Compound; Space group; Case; experimental value; Method; Result
MnB; Cmcm; C substituting for B, 8.33% C; -; HSEsol; "average DOS within approximately ±0.4 eV of the Fermi level 0.260 states/eV per atom; spin polarization around the Fermi energy -23.02 %; net magnetic moment of the simulation cell (spin only) 33.78 μ_B; largest atomic spin magnetic moment 3.078 μ_B"
NbRuGe; P-6m2, No. 187; neutral ruthenium-on-germanium antisite, 36 atoms/cell; -; HSE06 hybrid DFT; average DOS within approximately ±0.4 eV of the Fermi level 0.467 states/eV per atom
L10 MnPd; P4/mmm; -; MnPd (CuAuI type, P4/mmm): ordered moment = 4.4 μB (for Mn, 298 K, neutron diffraction); GGA-PBEsol; "average DOS within approximately ±0.4 eV of the Fermi level 0.519 states/eV per atom; largest atomic spin magnetic moment 3.657 μ_B"
Cr4AgHgSe8; F-43m, No. 216; -; -; GGA-PBEsol; "average DOS within approximately ±0.4 eV of the Fermi level 0.317 states/eV per atom; spin polarization around the Fermi energy 72.32 %; Voigt–Reuss–Hill shear modulus 17.40 GPa; Hill-averaged Young's modulus 48.55 GPa; elastic constant C11 96.49 GPa; elastic constant C12 67.03 GPa"
YRuAl11; C2/m, No. 12; lutetium dopant on an yttrium site, 1 in every 4 substituted; -; r2SCAN meta-GGA; average DOS within approximately ±0.4 eV of the Fermi level 0.389 states/eV per atom
Ca2Co2Cu; Immm, No. 71; all spins aligned parallel; -; GGA-PBEsol; "average DOS within approximately ±0.4 eV of the Fermi level 1.050 states/eV per atom; spin polarization around the Fermi energy -37.34 %; largest atomic spin magnetic moment 0.925 μ_B"
Ti4Co7Ge6; Im-3m, No. 229; bismuth dopant on a germanium site, 1 in every 12 substituted; -; r2SCAN+rVV10+SOC; average DOS within approximately ±0.4 eV of the Fermi level 0.774 states/eV per atom
Cr3FeCo4; Pmm2, No. 25; -; -; SG4; average DOS within approximately ±0.4 eV of the Fermi level 1.082 states/eV per atom
Ti2NbCo4Ge4; Immm, No. 71; biaxially strained by -0.75% in the (010) plane; -; r2SCAN meta-GGA; "average DOS within approximately ±0.4 eV of the Fermi level 0.662 states/eV per atom; strain energy per atom 1.758 meV atom⁻¹; ⟨σ∥⟩ (tension positive) -2.776 GPa"
NpSn3; P4/mmm; -; NpSn3 (Pm-3m): ordered moment = 0.28 μB (for Np); PBEsol+SOC; "average DOS within approximately ±0.4 eV of the Fermi level 1.448 states/eV per atom; largest atomic spin magnetic moment 3.213 μ_B; maximum on-site orbital magnetic moment (absolute value) 2.891 μ_B"
TaMoSe4; Pmma, No. 51; -; -; HSE06+D3(BJ); average DOS within approximately ±0.4 eV of the Fermi level 0.383 states/eV per atom
Ta6NbWC4N4; Fmm2, No. 42; +1% strain applied along the [010] axis; -; HSE06 hybrid DFT; average DOS within approximately ±0.4 eV of the Fermi level 0.348 states/eV per atom
Y2HfN3; P-3m1; -; -; r2SCAN+SOC; average DOS within approximately ±0.4 eV of the Fermi level 0.181 states/eV per atom
Zr3As4; I-43d, No. 220; -; -; GGA-PBEsol; "average DOS within approximately ±0.4 eV of the Fermi level 0.263 states/eV per atom; Voigt–Reuss–Hill shear modulus 69.91 GPa; Hill-averaged Young's modulus 177.1 GPa; elastic constant C11 228.3 GPa; elastic constant C12 75.85 GPa; elastic constant C44 65.98 GPa"
CaPd6Bi; P4/mmm; Sc substituting for Ca, 1 in 4; -; HSE06 hybrid DFT; average DOS within approximately ±0.4 eV of the Fermi level 0.260 states/eV per atom
Zr3AlC2 MAX phase; P63/mmc; Au substituting for Zr (6-fold site), 1 in 24; -; GGA-PBEsol; average DOS within approximately ±0.4 eV of the Fermi level 0.372 states/eV per atom
Co3Pd2CuSe8; R3m; Bi substituting for Pd (4-fold site), 1 in 4; -; r2SCAN+SOC; average DOS within approximately ±0.4 eV of the Fermi level 0.397 states/eV per atom
Ta2NbW13; Amm2; -; -; SCAN; average DOS within approximately ±0.4 eV of the Fermi level 0.379 states/eV per atom
Pd5AuAl6; P2/m, No. 10; neutral palladium vacancy (site 2 of 3), 24 atoms/cell; -; optB88-vdW; average DOS within approximately ±0.4 eV of the Fermi level 0.287 states/eV per atom
CaNbO3; Imma, No. 74; -; -; HSE06 hybrid DFT; average DOS within approximately ±0.4 eV of the Fermi level 0.274 states/eV per atom
ordered HfS0.25SeTe0.75; P1, No. 1; zirconium dopant on a hafnium site (next to 2 Se and 4 Te), 1 in every 8 substituted; -; r2SCAN+D3(BJ); average DOS within approximately ±0.4 eV of the Fermi level 0.175 states/eV per atom
ordered Sr0.5Ca0.5Pd4Sn2; I422, No. 97; -; -; HSE06 hybrid DFT; average DOS within approximately ±0.4 eV of the Fermi level 0.314 states/eV per atom
Zr2AgAl; Cmmm; -; -; GGA-PBEsol; average DOS within approximately ±0.4 eV of the Fermi level 0.740 states/eV per atom
Pt2NiAl3; R3m, No. 160; indium dopant on an aluminum site (site 1 of 3), 1 in every 12 substituted; -; GGA-PBEsol; average DOS within approximately ±0.4 eV of the Fermi level 0.522 states/eV per atom